- Cd3In [Pm-3m]: r²SCAN cell volume (4 atoms) 90.78 Å³, volume per atom 22.69 Å³
- CrBiO₃ [R32, No. 155]: PBEsol cell volume (hexagonal axes, Z = 6) 379.3 Å³, volume per atom 12.64 Å³